Simulation summary

Co₈FeHf₃ (R3m) was studied in r2SCAN, where its modulus of elasticity in shear equals 78.0 GPa, its E equals 205 GPa, its Poisson's ratio (μ) equals 0.31, its crystallographic density Dx equals 11.2 g/cm³, its hydrostatic bulk modulus equals 185 GPa and its elastic anisotropy (universal index) equals 0.79.

Within r2SCAN, TlSr2TaO6 (P21/c) is found to have an E above hull of 0.0 meV per atom, a cohesive energy of the solid of 5.74 eV atom⁻¹, a crystallographic density Dx of 7.79 g/cm³ and a formation energy with SOC of -2.666 eV atom⁻¹.

Within r2SCAN, NbMgCaO₄F (C2/c) is found to have a crystallographic density Dx of 3.75 g/cm³.

Within r2SCAN+U, MnSrSbO₆ (P312) is found to have an absolute local spin moment on Mn including SOC of 2.47 Bohr magnetons and a total spin magnetization with SOC of 2.00 μB per formula unit.

Within r2SCAN, CuYSbO (P4/nmm) is found to have a Fermi-level DOS including spin-orbit effects of 0.20 per eV per atom.

Mn₂BaC₂ (I4/mmm) was studied in PBEsol, where its frequency of the lowest Γ-point optical mode (negative values denote imaginary frequencies) equals 80.21 cm-1.

Within r2SCAN+rVV10, C₂H₇I₃N₂O₂ (P2₁/c) is found to have a distance between the nearest hydrogen and nitrogen atoms of 1.02 Å, a distance between the nearest carbon and hydrogen atoms of 1.10 Å, a distance between the nearest carbon and oxygen atoms of 1.22 Å, a distance between the nearest hydrogen and iodine atoms of 2.76 Å and an I–I nearest-neighbor distance of 2.94 Å.

Within r2SCAN+rVV10, PtY₄PTe₂ (P2/m) is found to have a ⟨q_Bader⟩(Y) of 1.76 e, a ⟨q_Bader⟩(Pt) of -2.26 e, a ⟨q_Bader⟩(P) of -2.01 e and a ⟨q_Bader⟩(Te) of -1.40 e.

Pd15AuBi4 (P4/mmm) was studied in r2SCAN, where its calculated VBM–CBM gap equals 0.00 eV.

The (100) surface of MnZr₈Hf₂Sb₅ (I422) was studied in r2SCAN, where its r²SCAN ΔE_ads(F) equals -3.128 eV.

Within r2SCAN, Na₃SrO₈ (Fmmm) is found to have a net magnetic moment μ of 0.25 μB per atom.

Ca₄SmO₁₀B₃ (Cm) was studied in r2SCAN, where its band center of the strongest IR absorption equals 1255 cm-1, its IIR of the strongest band equals 3149 km/mol, its total integrated IR intensity equals 13420 km/mol and its highest longitudinal-optic (LO) polar mode frequency equals 1360 cm-1.